At the r2SCAN shifted to the HSE06 gap + SOC level, Ba2ThPoO6 in R-3, rhombohedral shows an onset of direct absorption at 1 per μm of 2.99 eV, a theoretical onset above band gap of 0.00 eV, an onset of direct absorption at 10 per μm of 3.32 eV, a direct absorption at 589 nm of 0.00 per μm and an efficiency of an ideal solar cell 0.5 μm thick by direct absorption of 4.6 %. At the r2SCAN with HSE06 band edges level, the interface between RhSi and Si(100), with segregated Sr (remark: this method failed its lab check) shows an electron barrier of 0.48 eV and a hole barrier of 0.64 eV. According to r2SCAN with HSE06 band edges, the point defect La_Ca in α-CaSiO3 in C2/c, monoclinic (4a (0, 0, 0)) (remark: further charges may be stable) has a unpaired electrons (charge +1) of 0.00 and a unpaired electrons (charge 0) of 1. At the r²SCAN level, Ti3Zn2Al in P4/mmm, tetragonal shows a mean Bader charge (Ti) of 0.94 e, a mean Bader charge (Zn) of -1.00 e and a mean Bader charge (Al) of -0.81 e. At the HSE level, CsNbCl6 in F-43m, cubic shows an energy of formation of -1.64 eV/atom. According to r²SCAN, BaZnIrO5 in C2/c, monoclinic has a gap slope with pressure of -5.9 meV/GPa, a theoretical gap slope with log volume of 0.50 eV, a theoretical least direct gap slope with log volume of 1.15 eV, a log moment slope with log volume of 0.64 and a hydrostatic bulk modulus of 84.6 GPa. According to r²SCAN, Fe3Pd2 in P4/mmm, tetragonal has a colour CIELAB (L*) of 81, a colour CIELAB (a*) of 2, a colour CIELAB (b*) of 2 and a colour CIELAB (C*) of 3. According to r2SCAN+rVV10 with HSE06 band edges, Pnma Zr3N4(100) on P-3m1 Er2O2Se(0001) (remark: 4f levels left out) has a valence offset (film less substrate) of -0.64 eV and a conduction offset (film less substrate) of -1.65 eV. According to r2SCAN+rVV10, Ca(NH3)(H5BN)2 in P2_1/c, monoclinic has an electron mass (normal to the bc plane) of 1.1 m_e, an electron mass (along b) of 1.1 m_e and an electron mass (along c) of 6.8 m_e. At the PET-OMAD-S (machine-learned potential) level, HfAuAl in F-43m, cubic ((001) in-plane biaxial strain of -0.5%) shows an energy relative to the unstrained cell of 0.684 meV/atom and a mean in-plane stress, positive in tension of -1.066 GPa. According to r²SCAN, BiAuO2 in R-3m, rhombohedral has a distance to the next valence band of 0.59 eV. According to r²SCAN, Ga2AlTe4 in P1 (remark: doubtful: it includes the strain energy of another functional's geometry) has an energy of formation of -0.36 eV/atom. At the r2SCAN+U level, Be19CrO20 in P-3m1, trigonal shows a largest atomic moment of 2.91 μB, a magnetisation of 0.00 T, a size of the spin polarisation at Fermi level of 0.00 % and a lead of parallel spins over the best other order of -352 meV per magnetic atom. According to the study of doping limits (r2SCAN+rVV10, against HSE06's band edges), Ba5Sr3Ca8Si8 in P4mm, tetragonal has a n-type doping limit below the conduction-band bottom of -0.87 eV. At the HSE level, the point defect Hg_Li in RbLiCrO4 in P6_3, hexagonal (1/6 substitution) (remark: doubtful: it includes the strain energy of another functional's geometry) shows a substitution energy of 4.79 eV. According to B1WC, SnSeO in P3_1, trigonal ((0001) in-plane biaxial strain of +1%) has a theoretical band gap of 2.01 eV.